Simulation summary

At the PBE+D3 level, B1 SrSe shows a cell volume V of 244.9 Å³, a number of atoms in the cell of 8 and a volume per atom of 30.62 Å³. At the BEEF-vdW level, HfNb₃Mo₂N₆ (No. 156) shows a cell volume V of 128.8 Å³ and a number of atoms in the cell of 12. According to DFT (r2SCAN), Li₃RhH₄ (No. 63) has a cell volume V of 292.8 Å³ and a number of atoms in the cell of 32. According to DFT (r2SCAN), HgCd₃Te₄ (No. 38) has a cell volume V of 565.1 Å³ and a number of atoms in the cell of 16. According to hybrid DFT (HSE06), Li₃TaO₄ (No. 217) has a cell volume V (64 atoms) of 594.7 Å³. At the DFT-PBEsol level, Ru₄Pt (No. 71) shows a cell volume V of 136.6 Å³, a number of atoms in the cell of 10 and a volume per atom of 13.66 Å³. According to DFT-PBEsol, ScAlO₃ (No. 140) has a cell volume V (20 atoms) of 186.7 Å³. According to DFT-PBEsol, Pb₃HfZr₂O₉ (No. 65) has a cell volume V of 423.7 Å³ and a number of formula units Z of 2. According to DFT (r2SCAN), CaRh₃SiB (No. 187) has a cell volume V of 88.26 Å³, a number of formula units Z of 1 and a volume per atom of 14.71 Å³. According to SevenNet-0 (machine-learned potential), Fe₄HfSi₃ (No. 123) has a cell volume V of 93.85 Å³ and a number of atoms in the cell of 8. At the SevenNet-l3i5 (machine-learned potential) level, Ta₆Cr₂FeCo₃ (No. 71) shows a cell volume V of 348.4 Å³ and a number of atoms in the cell of 24. According to DFT-PBEsol, Ti₂GeO₃ (No. 187) has a cell volume V of 65.39 Å³ and a number of formula units Z of 1. According to PET-OMat-S (machine-learned potential), LaPdGa2Si (I4mm) has a cell volume V of 198.1 Å³ and a number of formula units Z of 2. At the bond-order (force field) level, ZnTe (No. 216) shows a cell volume V (8 atoms) of 219.1 Å³. According to DFT (r2SCAN), Ge₂SiO₆ (No. 15) has a cell volume V of 530.6 Å³ and a number of formula units Z of 4. At the SCAN+rVV10 level, Mg₂Zn₃S₃O₂ (No. 1) shows a cell volume V (Z = 1) of 162.6 Å³ and a volume per atom of 16.26 Å³.